First-principles data

[DFT-PBEsol] Ge2SeTe (space group R3m): lowest optical phonon at the zone centre (negative if imaginary) = 68.04 cm⁻¹
[DFT-HSE06] Rb₂MoSe₂S (space group C2/m): sizes of the largest moments within atomic spheres (Mo) = 0.67 μB
[DFT-r2SCAN] SrAg4Zn (space group P-6m2) (remark: doubtful): density of states within about 0.4 eV of the Fermi level = 0.354 states/eV per atom
[SOGGA] AlB₄N₂P₃ (space group R3m): density of states within about 0.2 eV of the Fermi level = 0.136 states/eV per atom
[r²SCAN+rVV10] dehydroxylated pyrophyllite (Al₂Si₄O₁₁): elastic constant (C11) = 195 GPa, elastic constant (C12) = 79.1 GPa, elastic constant (C13) = 1.1 GPa, elastic constant (C22) = 219 GPa, elastic constant (C23) = 4.9 GPa, elastic constant (C33) = 59.7 GPa
[DFT-r2SCAN] FePd₆Sn (space group P4/mmm): nearest neighbours (Fe–Pd) = 2.72 Å, nearest neighbours (Pd–Pd) = 2.72 Å, nearest neighbours (Pd–Sn) = 2.79 Å
[r²SCAN+rVV10] Ti₂Te₃ (space group R3̄): net moment = 0.17 μB/atom
[DFT-r2SCAN] HfPt6Sn (space group P4/mmm) (remark: metallic, and in good metals electrons carry most of the heat): bulk over shear modulus = 2.81, longitudinal sound speed = 4.25 km/s, transverse sound speed = 2.09 km/s, mean sound speed = 2.35 km/s, Debye temperature = 276 K, minimum lattice thermal conductivity = 0.73 W/(m K)